First-principles data

HfTiCAs (space group P6<sub>3</sub>mc, hexagonal)
functional: DFT (r2SCAN)
mean interband ε2 from 800 to 2500 nm: 14

NdRh3Si2 (space group Imma, No. 74)
functional: DFT (r2SCAN)
mean Bader charge (Nd): 1.64 e
mean Bader charge (Rh): -0.91 e
mean Bader charge (Si): 0.54 e

chalcopyrite AgAlS<sub>2</sub>
functional: DFT (r2SCAN)
remark: signs depend on the cell's orientation
Pockels coefficient (r41): -1.66 pm/V
Pockels coefficient (r63): -1.63 pm/V

CrPSe<sub>3</sub>S (space group C2/m, monoclinic)
functional: r²SCAN+rVV10 and HSE06
highest polar longitudinal frequency: 492 cm-1

CdZnGe<sub>2</sub>Bi<sub>4</sub> (space group I-4, tetragonal)
functional: DFT (r2SCAN)
volume: 33.2 Å³/atom

Hf<sub>2</sub>Fe<sub>3</sub>Ir (space group R-3m, rhombohedral)
functional: DFT (r2SCAN)
plasma frequency: 3.67 eV
rms Fermi velocity: 3.80 ×10⁵ m/s
resistivity times mean free path: 14.6 ×10⁻¹⁶ Ω m²
lowest plasma frequency: 3.65 eV
highest plasma frequency: 3.68 eV
resistivity times mean free path along best axis: 14.1 ×10⁻¹⁶ Ω m²

Ni<sub>2</sub>Sn (space group P4/nmm, tetragonal)
functional: DFT (r2SCAN)
density of states within about 0.2 eV of the Fermi level: 0.525 states/eV per atom

Tl<sub>3</sub>TaSe<sub>4</sub> (space group I-43m, cubic), mobile holes (h⁺)
functional: HSE06+SOC
Seebeck coefficient at 600 K (doping 1e+18 per cm³): 736 μV/K
Seebeck coefficient at 600 K (doping 1e+19 per cm³): 537 μV/K
Seebeck coefficient at 600 K (doping 1e+20 per cm³): 340 μV/K
Seebeck coefficient at 600 K (doping 1e+21 per cm³): 150 μV/K

YPS<sub>4</sub> (space group I4<sub>1</sub>/acd, tetragonal), substitutional cerium on the yttrium site, Wyckoff position 8b at (0, 0.25, 0.12)
functional: r²SCAN with HSE06 band edges
emission width at 300 K (electron capture at charge +1): 0.34 eV

W3PdB3 (space group Cmcm)
functional: DFT (r2SCAN)
resistivity times mean free path along worst axis: 16.7 ×10⁻¹⁶ Ω m²

MnFeO3 (space group R3)
functional: DFT (r2SCAN)
volume: 9.9 Å³/atom

Li10AuN3 (space group P-6m2, No. 187)
functional: DFT (r2SCAN)
energy above hull: 8 meV/atom
cohesive energy: 2.85 eV/atom
density: 2.90 g/cm³
formation energy with spin-orbit coupling: -0.443 eV/atom

SrAg<sub>2</sub>As<sub>2</sub> (space group P4/nmm, tetragonal)
functional: DFT (r2SCAN)
mean Bader basin volume (Sr): 19.6 Å³
mean Bader basin volume (Ag): 20.7 Å³
mean Bader basin volume (As): 25.1 Å³

AuCu<sub>5</sub>Sn<sub>6</sub> (space group P-31m, trigonal)
functional: BLYP
density of states within about 0.4 eV of the Fermi level: 0.345 states/eV per atom

half-Heusler TiRhSb
functional: r²SCAN shifted to the HSE06 gap
refractive index at long wavelengths: 3.92
electronic permittivity: 15.4
refractive index at 589 nm: 4.97
onset of direct absorption at 1 per μm: 2.39 eV
theoretical onset above band gap: 0.91 eV
onset of direct absorption at 10 per μm: 2.45 eV

La2Pd2Si3 (space group Cmcm)
functional: DFT (r2SCAN)
plasma frequency: 2.21 eV
rms Fermi velocity: 2.98 ×10⁵ m/s
resistivity times mean free path: 33.1 ×10⁻¹⁶ Ω m²
lowest plasma frequency: 1.78 eV
highest plasma frequency: 2.67 eV
resistivity times mean free path along best axis: 24.6 ×10⁻¹⁶ Ω m²